Simulation summary

Co2 Ru1 Zr8 [C2/m] by r²SCAN => net magnetic moment per formula unit 0.00 μB
Mn1 O4 Ti2 [I41/a] by r2SCAN+U+rVV10 (remark: the magnetic order is undecided) => net moment 3.00 μB per formula unit
Ag1 As1 Sc2 Te2 [R-3m] by r2SCAN+rVV10 => net moment 0.00 μB/formula unit
Cu1 Ga2 O4 [I41/amd] by r2SCAN+U => total magnetic moment per formula unit 0.00 μB
Hf1 N1 Sc2 [P3m1] by r²SCAN (remark: the magnetic order is undecided) => net magnetic moment per formula unit 0.45 μB
Ba1 O5 Pd1 Tb2 [P4/mbm] by PBEsol (remark: other calculations of this phase find no net moment) => magnetic moment 12.00 μB per formula unit
F7 Mn3 Na1 [Imma] by r²SCAN => total magnetic moment 0.00 μB per formula unit
Cr1 Cu1 F4 Mn2 O4 [Immm] by HSEsol (remark: another spin order may be lower) => magnetic moment per formula unit 11.00 μB
HfVO4 [I41md] by LDA => total magnetic moment 1.00 μB/formula unit
MoVTe4 [P-6m2] by optB88-vdW => magnetic moment 0.93 μB/formula unit
Ta2B [I4/mcm] by r²SCAN => total magnetic moment 0.00 μB per formula unit
Mg3NiO4 [Pm-3m] by r²SCAN => total magnetic moment 0.00 μB/formula unit
Ag1 Cl4 Rb1 [I4/mcm] by r2SCAN+rVV10 => magnetic moment 0.00 μB/formula unit
L-LiTa3O8 by HSE06 => total spin moment 0.00 μB per formula unit
S3 Sn2 Te3 V1 [P3m1] by LDA (remark: another spin order may be lower) => total spin moment per formula unit 1.23 μB
C1 Pb2 Zr2 [P-3m1] by r²SCAN (remark: the magnetic order is undecided) => net magnetic moment 0.3 μB per formula unit